crystal	symmetry	method	ratio of absorption cross-section to particle volume for a small sphere suspended in water at wavelengths of 400 to 700 nm [μm²/μm³]	ratio of absorption cross-section to particle volume for a small sphere suspended in water at wavelengths of 700 to 1350 nm [μm²/μm³]
Pt12ZnGa3	P4/mmm	DFT (r2SCAN)	9.8	4.2
SrMgCuGa₂	Imm2, No. 44	DFT (r2SCAN)	17	6.1
Fe₃CuAl₄	P4/mmm, No. 123	DFT (r2SCAN)	17	5.6
SrCu₂GaSi	Imm2, No. 44	DFT (r2SCAN)	18	6.4
V₁₂RhSi₃	Pmmm, No. 47	DFT (r2SCAN)	11	3.0
Hf3CPN	P-3m1	DFT (r2SCAN)	22	4.4
VW₃Mo₂	Cmmm, No. 65	DFT (r2SCAN)	11	4.1
Mg₅Ir₃	Cmmm, No. 65	DFT (r2SCAN)	23	3.8
LaNi₂Al	P6₃/mmc, No. 194	DFT (r2SCAN)	19	6.0
Ag₅Au₄In	C2/m, No. 12	DFT (r2SCAN)	31	1.2
Ca₅Cu₂Sn₅	Immm, No. 71	DFT (r2SCAN)	14	8.3
LaNiAs	I4₁md, No. 109	DFT (r2SCAN)	17	5.1
Sc₂RhIrIn₄	Amm2, No. 38	DFT (r2SCAN)	12	5.8
Sc₂PtSe	Cmcm, No. 63	DFT (r2SCAN)	15	10
Mg8RuIr2	Immm	DFT (r2SCAN)	17	5.4
Y₅CuTe₄	I4/m, No. 87	r2SCAN+rVV10	17	11
LaNi₂Si	P6₃/mmc, No. 194	DFT (r2SCAN)	20	6.5
MgHf₂Ga₉	P4/mmm, No. 123	DFT (r2SCAN)	9.2	2.9
PrBi	Fm-3m	r2SCAN+rVV10	12	5.5
NdCo2B2	P21/c	DFT (r2SCAN)	19	4.7
MgNi₆Zn₅	Immm, No. 71	DFT (r2SCAN)	26	5.2
Mg₄AgSn	C2/c, No. 15	DFT (r2SCAN)	9.4	2.7
ScCo₂SiC	Cmcm, No. 63	DFT (r2SCAN)	13	4.4
Mg2Ir3Sn	Cmmm	DFT (r2SCAN)	17	7.1